With r2SCAN+U+rVV10, we obtain for C4H14N2O10Te2V2 (P-1) a bulk modulus B of 27 GPa. With DFT-r2SCAN, we obtain for Rh3Ge (I4/mcm) a bulk modulus B of 239 GPa. With HSE06 with spin–orbit coupling, we obtain for holes in GaSr2GeP (P21/m) a S (300 K, doping 1e+18 cm⁻³) of 370 μV/K, a S (300 K, doping 1e+19 cm⁻³) of 184 μV/K and a S (300 K, doping 1e+20 cm⁻³) of 61 μV/K. Calculations on AcLaO2Te (I4mm) (at a temperature of 300 K) with DFT-r2SCAN yield a frequency at 50% cumulative lattice thermal conductivity of 58 cm⁻¹ and a frequency at 90% cumulative lattice thermal conductivity of 305 cm⁻¹. With DFT-r2SCAN, we obtain for UCe2Ba3N6 (C2/m) a volume per atom of 18.2 Å3/atom. With r2SCAN+U+rVV10 shifted to the HSE06 gap, we obtain for VHgCsCl6 (C2) a n at 589 nm along the indicatrix axis 18° from the crystallographic c axis of 1.75, a 589 nm refractive index along an indicatrix axis inclined at 19° to a of 1.81 and a n (E ∥ b, λ = 589 nm) of 1.82. Calculations on CsH2TeCl8 (P-1) with r2SCAN+rVV10 yield a H NQCC (absolute value) of 0.156 MHz, a maximum hydrogen nuclear quadrupole resonance (NQR) frequency of 0.117 MHz, a principal component of the electric field gradient at the tellurium site of -3.09 ×10²¹ V/m² and an EFG asymmetry (Te) of 0.96. With r2SCAN+rVV10, we obtain for AgIn5Se4S4 (P-42m) a dNN(In–S) of 2.48 Å, a dNN(In–Se) of 2.55 Å and a dNN(Ag–Se) of 2.63 Å. With PET-OMat-S+D3(BJ) (machine-learned potential), we obtain for Cu2ZnHfS4 (Pmn21) a Hill-averaged shear modulus GH of 17.99 GPa, a modulus of elasticity (Hill average) of 50.26 GPa, a νH of 0.397, a longitudinal sound velocity vl (polycrystalline) of 4.434 km s⁻¹, a vt (polycrystal) of 1.833 km s⁻¹ and a θD from elastic constants of 230.0 K. Calculations on a vacancy on the Cd sublattice in BeCd3S4 (P-43m) with r2SCAN with HSE06 band edges (remark: further charges may be stable) yield an ε(+4/+2) − Ev of 0.13 eV, an Ec − ε(+4/+2) of 2.63 eV, an ε(−1/−2) − Ev of 1.39 eV and an Ec − ε(−1/−2) of 1.37 eV. With DFT-r2SCAN, we obtain for PdFe2V (P4/mmm) a principal component of the electric field gradient at the vanadium site of 1.19 ×10²¹ V/m², an EFG asymmetry (V) of 0.00, a V NQCC (absolute value) of 1.50 MHz, a maximum vanadium nuclear quadrupole resonance (NQR) frequency of 0.321 MHz, a principal component of the electric field gradient at the iron site of 2.26 ×10²¹ V/m² and an EFG asymmetry (Fe) of 0.33. Calculations on In5La4Sr (P4/mmm) with DFT-r2SCAN yield a number of electrons in occupied 5d states per La atom of 2.2, a normalized first moment of the occupied La 5d projected density of states about EF of -1.84 eV, a number of electrons in occupied 4f states per La atom of 0.1, a normalized first moment of the occupied La 4f projected density of states about EF of -1.02 eV, a number of electrons in occupied 5s states per In atom of 1.3 and a normalized first moment of the occupied In 5s projected density of states about EF of -5.37 eV. With r2SCAN+rVV10, we obtain for In2Cd6TlLi3Te4Se8 (P-4) a volume per atom of 29.3 Å3/atom. With DFT-PBEsol, we obtain for the WTaN(11-20) surface (P3m1) (thickness t = 4.6 Å) a density of states N(E) averaged over approximately EF ± 0.2 eV of 0.920 states/eV per atom. Calculations on CoV6Ge (Pm-3) with DFT-r2SCAN yield a nearest-neighbour spacing d(V–V) of 2.28 Å, a dNN(V–Co) of 2.60 Å and a dNN(V–Ge) of 2.63 Å. With PET-OMat-S+D3(BJ) (machine-learned potential), we obtain for PtSn3S6Se2 (P3m1) (uniaxially strained by +2.4% along [11-20]) (remark: without LO-TO splitting) a highest phonon wavenumber at q = 0 (without LO–TO splitting) of 342 cm⁻¹. With r2SCAN+U, we obtain for Ce2SiO4Se (Pbcm) an E_f of -3.38 eV/atom. With DFT-r2SCAN, we obtain for Ga in place of Si at the interface of TiSi(001) on Si(111) (1.95×10¹⁴ per cm²) (remark: an idealized interface; this method failed its lab check) an electron injection barrier at the contact of 0.61 eV and a φB,p of 0.16 eV. Calculations on MnLi2F5 (C2/c) with TM yield a highest spin magnetic moment among all atomic sites of 3.640 Bohr magnetons. With r2SCAN+U, we obtain for Ra2NbMoO6 (Fm-3m) a calculated minimum direct band gap of 2.08 eV and a calculated electronic band gap Eg with SOC included of 1.61 eV. Calculations on Ni6CaGe4 (P-6m2) with DFT-r2SCAN yield a plasma energy of 3.16 eV, an rms Fermi velocity ⟨v_F²⟩^(1/2) of 3.39 ×10⁵ m/s, a resistivity–mean free path product (ρλ) of 18.9 ×10⁻¹⁶ Ω m², a plasma frequency along the direction where it is lowest of 2.85 eV, a ħω_p (max) of 3.71 eV and a resistivity × MFP along the best axis of 14.1 ×10⁻¹⁶ Ω m². With DFT-r2SCAN, we obtain for the (100) surface of Zr2TiGeO8 (Imm2) (9.9 Å film) a surface energy of 1.11 J/m2. Calculations on V2MgN3 (P63/mcm) with DFT-r2SCAN yield an E_f of -1.22 eV/atom. Calculations on MnSr2O3 (Immm) (uniaxially strained by +1% along [010]) with DFT (LDA) yield a density of states N(E) averaged over approximately EF ± 0.2 eV of 0.194 states/eV per atom, a spin polarization near the Fermi level of -31.00 % and a highest spin magnetic moment among all atomic sites of 3.134 Bohr magnetons. With DFT-HSE06, we obtain for interstitial H in Cd4SeS3 (R3m) an ε(+1/0) − Ev of 1.69 eV and an Ec − ε(+1/0) of 0.02 eV. Calculations on monoclinic V2O5(001)/rhombohedral Cs2O(0001) with r2SCAN+rVV10 yield a work of separation W_sep of 1.05 J/m2, a shortest interatomic distance across the interface of 2.85 Å and an interface dipole of 5.36 eV. With r2SCAN+rVV10, we obtain for SnO2Se2Cl8 (C2/c) an average on-site force constant of Sn of 282 N/m, an average on-site force constant of O of 243 N/m, an average on-site force constant of Se of 359 N/m and an average on-site force constant of Cl of 83 N/m. Calculations on holes in Al2AsP (I-42d) with HSE06 with spin–orbit coupling yield a S (900 K, doping 1e+18 cm⁻³) of 713 μV/K, a S (900 K, doping 1e+19 cm⁻³) of 515 μV/K, a S (900 K, doping 1e+20 cm⁻³) of 321 μV/K and a S (900 K, doping 1e+21 cm⁻³) of 149 μV/K. With DFT-PBEsol, we obtain for Mg3Si2 (P43212) a volume per atom of 18.6 Å3/atom. With PBE0, we obtain for Ge on Al's site next to a vacancy of N in wurtzite AlN (P63mc) (remark: a lower state of Ge_Al–v_N(-3) may be missing) an ε(−2/−3) − Ev of 5.18 eV. With DFT-r2SCAN, we obtain for V2AgF11 (I4/mcm) a ΔE_hull of 28 meV atom⁻¹, an atomisation energy per atom of 4.25 eV/atom and a mass density of 3.54 g/cm3. Calculations on Ge0.08Te0.78Se0.14 glass with r2SCAN+rVV10 (remark: a learned potential made the glass; its conductivities tend to be high) yield an amorphous limit of thermal conductivity (Cahill–Pohl) at 300 K of 0.24 W/(m·K), a κ_min (Cahill-Pohl, high-T limit) of 0.24 W/(m·K), a longitudinal sound velocity of 2.21 km s⁻¹ and a transverse speed of sound of 1.20 km s⁻¹.